## α-CsReO4 (I41/amd)
DFT-r2SCAN results
formation energy per atom: -2.05 eV atom⁻¹
measured: CsReO4 (Pnma): formation enthalpy -1076 kJ/mol (298 K)

## Be2Cl6LiRb (R-3, no. 148)
r²SCAN+rVV10 results
Li NQCC (absolute value): 0.011 MHz
highest NQR transition frequency for Li: 0.005 MHz
principal component of the electric field gradient at the beryllium site: 0.98 ×10²¹ V/m²
EFG asymmetry (Be): 0.00
Be NQCC (absolute value): 1.26 MHz
highest NQR transition frequency for Be: 0.630 MHz

## Sc3AsSe3 (Pm-3m)
DFT-r2SCAN results
bulk modulus B: 81 GPa

## Al2Ti (Cmmm, no. 65)
DFT-r2SCAN results
remark: doubtful: it includes the strain energy of another functional's geometry
formation energy per atom: -0.48 eV atom⁻¹

## AuSiSrZn2 (I4mm, no. 107)
DFT-r2SCAN results
bulk modulus B: 78 GPa

## CaHfO3 (P4/mbm, no. 127)
DFT-r2SCAN results
average atomic basin volume of calcium from Bader analysis: 12.6 Å3
average atomic basin volume of hafnium from Bader analysis: 9.6 Å3
average atomic basin volume of oxygen from Bader analysis: 14.2 Å3

## Y5Ru4Sn (P4/mmm)
DFT-r2SCAN results
Y 4d projected DOS at the Fermi level (states/eV per Y atom): 0.36
Ru 4d projected DOS at the Fermi level (states/eV per Ru atom): 0.41
Sn 5s projected DOS at the Fermi level (states/eV per Sn atom): 0.038
Sn 5p projected DOS at the Fermi level (states/eV per Sn atom): 0.31

## Ca6O8Ti (Fm-3m, no. 225)
DFT-HSE06 results
computed Eg^dir: 5.21 eV